Calculated properties

monoclinic zirconium dioxide (P2_1/c, no. 14), Co_{i}, growth conditions giving the lowest defect formation energy by r2SCAN with HSE06 band edges => formation energy (charge +4, Fermi level at VBM) -5.34 eV, formation energy (charge +3, Fermi level at VBM) -5.04 eV, formation energy (charge +2, Fermi level at VBM) -3.67 eV, formation energy (charge +1, Fermi level at VBM) -0.61 eV, formation energy (charge 0, Fermi level at VBM) 3.39 eV, formation energy (charge -1, Fermi level at VBM) 7.80 eV
Pb4ZrTi3O12 (I4mm), Ti vacancy, site 2a at 0 0 0.77, in the growth that favours it most by r2SCAN with HSE06 band edges => formation energy (charge +1, Fermi level at VBM) 4.51 eV, formation energy (charge 0, Fermi level at VBM) 4.65 eV, formation energy (charge -1, Fermi level at VBM) 5.58 eV, formation energy (charge -2, Fermi level at VBM) 6.62 eV, formation energy (charge -4, Fermi level at VBM) 7.09 eV
Na2Ga2GeO6 (C2/m), Na on Ga's site, in the growth that favours it most by r2SCAN with HSE06 band edges (remark: further charges may be stable) => formation energy (charge -1, Fermi level at VBM) 5.09 eV, formation energy (charge -2, Fermi level at VBM) 7.47 eV
chalcopyrite GaAlAs2 (I-42d), As on Ga's site, in the growth that favours it most by r2SCAN with HSE06 band edges (remark: further charges may be stable) => formation energy (charge +2, Fermi level at VBM) 0.17 eV, formation energy (charge +1, Fermi level at VBM) 0.58 eV, formation energy (charge 0, Fermi level at VBM) 1.45 eV
ordered AlSb0.75As0.25 (P-43m, no. 215), As_{Al}, growth conditions giving the lowest defect formation energy by r2SCAN+rVV10 with HSE06 band edges => formation energy (charge +2, Fermi level at VBM) 1.29 eV, formation energy (charge +1, Fermi level at VBM) 1.45 eV, formation energy (charge 0, Fermi level at VBM) 2.07 eV, formation energy (charge -1, Fermi level at VBM) 3.81 eV, formation energy (charge -2, Fermi level at VBM) 5.37 eV
BeZnSi2N4 (I-4, no. 82), Al_{Zn}, growth conditions giving the lowest defect formation energy by r2SCAN with HSE06 band edges => formation energy (charge +1, Fermi level at VBM) -2.92 eV, formation energy (charge 0, Fermi level at VBM) 1.79 eV
BaSrO2 (R-3m), F on O's site, in the growth that favours it most by r2SCAN with HSE06 band edges (remark: further charges may be stable) => formation energy (charge +1, Fermi level at VBM) -3.29 eV, formation energy (charge 0, Fermi level at VBM) 0.70 eV
ZnCu2SiTeS3 (Cm, no. 8), Pm_{Cu}, growth conditions giving the lowest defect formation energy by r2SCAN with HSE06 band edges (remark: further charges may be stable) => formation energy (charge +2, Fermi level at VBM) 1.63 eV, formation energy (charge +1, Fermi level at VBM) 2.69 eV, formation energy (charge 0, Fermi level at VBM) 4.26 eV
PdSe (P42/mbc), F on Se's site, site 8g at 0.4 0.9 0.25, in the growth that favours it most by r2SCAN with HSE06 band edges (remark: further charges may be stable) => formation energy (charge +1, Fermi level at VBM) -0.24 eV, formation energy (charge 0, Fermi level at VBM) 0.66 eV
SnTi3O7 (P2_1/m, no. 11), V_{O}, at (0.34, 0.25, 0.45), Wyckoff 2e, for the growth condition that minimizes the defect's E_f by r2SCAN with HSE06 band edges (remark: further charges may be stable; By its imaginary polar vibration the perfect crystal would distort at 0 K, and these numbers are for the undistorted form) => formation energy (charge +2, Fermi level at VBM) -2.25 eV, formation energy (charge +1, Fermi level at VBM) -0.17 eV, formation energy (charge 0, Fermi level at VBM) 1.67 eV
Al11O15N (P1, no. 1), V_{Al}, Wyckoff site 1a, (x, y, z) = (0.27, 0.75, 0.74), atomic chemical potentials minimizing the defect formation energy by r2SCAN with HSE06 band edges => formation energy (charge +1, Fermi level at VBM) 7.38 eV, formation energy (charge 0, Fermi level at VBM) 7.61 eV, formation energy (charge -2, Fermi level at VBM) 10.94 eV, formation energy (charge -3, Fermi level at VBM) 15.12 eV
La3AgSiS7 (P63), Ce on La's site, in the growth that favours it most by r2SCAN with HSE06 band edges => formation energy (charge +1, Fermi level at VBM) -0.78 eV, formation energy (charge 0, Fermi level at VBM) 0.02 eV, formation energy (charge -1, Fermi level at VBM) 3.03 eV
Nb2SrO4 (Pbcm, no. 57), S_{O}, Wyckoff 4d, x = 0.49, y = 0.65, z = 0.25, most favourable chemical potentials for this defect by r2SCAN with HSE06 band edges => formation energy (charge -1, Fermi level at VBM) 2.80 eV, formation energy (charge -2, Fermi level at VBM) 4.97 eV
K3BAs2 (C2/c, no. 15), V_{As}, growth conditions giving the lowest defect formation energy by r2SCAN+rVV10 with HSE06 band edges (remark: further charges may be stable) => formation energy (charge +1, Fermi level at VBM) 1.05 eV
MoW2Se2S4 (P-6m2, no. 187), V_{Mo}, growth conditions giving the lowest defect formation energy by r2SCAN+rVV10 with HSE06 band edges => formation energy (charge +1, Fermi level at VBM) 4.01 eV, formation energy (charge 0, Fermi level at VBM) 3.48 eV, formation energy (charge -1, Fermi level at VBM) 4.29 eV
spinel silicon nitride, H_{i}, growth conditions giving the lowest defect formation energy by r2SCAN with HSE06 band edges => formation energy (charge +1, Fermi level at VBM) 0.20 eV, formation energy (charge 0, Fermi level at VBM) 4.17 eV, formation energy (charge -1, Fermi level at VBM) 6.19 eV
Sc2Ni2O7 (Fd-3m, no. 227), C_{O}, 48f site at (0.34, 0.12, 0.12), in equilibrium with the host's decomposition products by r2SCAN with HSE06 band edges (remark: further charges may be stable) => formation energy (charge +3, Fermi level at VBM) 1.98 eV
CdMg5O6 (C2/m, no. 12), Li_{Cd}, growth conditions giving the lowest defect formation energy by r2SCAN with HSE06 band edges (remark: further charges may be stable) => formation energy (charge -1, Fermi level at VBM) 1.31 eV
SrLaGaO4 (I4mm), N on O's site, site 4b at 0 0.5 0.15, in the growth that favours it most by r2SCAN with HSE06 band edges (remark: further charges may be stable) => formation energy (charge +3, Fermi level at VBM) -1.70 eV, formation energy (charge +1, Fermi level at VBM) 1.10 eV, formation energy (charge 0, Fermi level at VBM) 2.64 eV, formation energy (charge -1, Fermi level at VBM) 4.68 eV
Ruddlesden-Popper Zn2K3F7, K_{i}, growth conditions giving the lowest defect formation energy by r2SCAN with HSE06 band edges => formation energy (charge 0, Fermi level at VBM) 4.49 eV
PbAs2O6 (P-31m), Si on As's site, in the growth that favours it most by r2SCAN with HSE06 band edges (remark: further charges may be stable) => formation energy (charge +1, Fermi level at VBM) 2.44 eV, formation energy (charge 0, Fermi level at VBM) 2.19 eV, formation energy (charge -1, Fermi level at VBM) 2.38 eV
tetradymite-type Sb2Te2Se (R-3m), Sn on Sb's site, in the growth that favours it most by r2SCAN+rVV10 with HSE06 band edges => formation energy (charge 0, Fermi level at VBM) 0.11 eV, formation energy (charge -1, Fermi level at VBM) 0.11 eV
YLa3Se6 (P2_1/c, no. 14), V_{Se}, at (0.26, 0.68, 0.08), Wyckoff 4e, for the growth condition that minimizes the defect's E_f by r2SCAN+rVV10 with HSE06 band edges => formation energy (charge +2, Fermi level at VBM) -1.35 eV, formation energy (charge +1, Fermi level at VBM) 0.30 eV, formation energy (charge 0, Fermi level at VBM) 2.42 eV, formation energy (charge -1, Fermi level at VBM) 4.74 eV, formation energy (charge -2, Fermi level at VBM) 7.70 eV
CuAu-I In0.5Al0.5As, V_{As}, growth conditions giving the lowest defect formation energy by r2SCAN+rVV10 with HSE06 band edges (remark: further charges may be stable) => formation energy (charge +3, Fermi level at VBM) 2.10 eV, formation energy (charge +2, Fermi level at VBM) 2.05 eV, formation energy (charge +1, Fermi level at VBM) 1.61 eV, formation energy (charge 0, Fermi level at VBM) 2.68 eV, formation energy (charge -1, Fermi level at VBM) 3.74 eV, formation energy (charge -2, Fermi level at VBM) 5.46 eV